Simulation summary

We ran HSE on the Cs-Ca-Bi compound CsCaBi (No. 129) and found that its unit cell volume (Z = 2) is 274.7 Å³.

When Zr4AsN2S (No. 187) is calculated with MACE-MPA-0 (machine-learned potential), the unit cell volume (8 atoms) is 125.7 Å³.

We ran r²SCAN on Pd4Ge (P-421c) and found that its volume of the unit cell (Z = 2) is 153.9 Å³.

When LuBiO3 (R-3) is calculated with PET-OMat-S (machine-learned potential), the volume of the conventional unit cell (hexagonal axes, 30 atoms) is 454.5 Å³.

We ran GGA-PBEsol on MgCd3S2Se2 (No. 8) and found that its volume of the conventional unit cell is 414.4 Å³ and its number of atoms in the cell is 16.

When BeGeAsP (No. 9) is calculated with r²SCAN, the cell volume is 297.3 Å³ and the number of atoms in the cell is 16.

We ran r²SCAN on RbMgPt4 (Cmmm) and found that its cell volume V (12 atoms) is 243.1 Å³.

When LiMnO2 (lithium manganese dioxide) (No. 141) is calculated with r²SCAN+U, the unit cell volume is 142.2 Å³ and the number of atoms in the cell is 16.

We ran r²SCAN+rVV10 on Cs4AuI7 (C2/m) and found that its conventional cell volume is 1231 Å³ and its number of atoms in the cell is 24.

When the Ca-Mg compound Ca3Mg4 (No. 139) is calculated with r²SCAN, the unit cell volume is 423.1 Å³ and the number of formula units Z is 2.

We ran r²SCAN+U on chromium neptunium fluoride (CrNpF6) (No. 12) and found that its unit-cell volume is 263.0 Å³ and its number of formula units Z is 2.

When Li2ZnIn2Se4S (No. 8) is calculated with GGA-PBEsol, the conventional cell volume (Z = 2) is 485.6 Å³.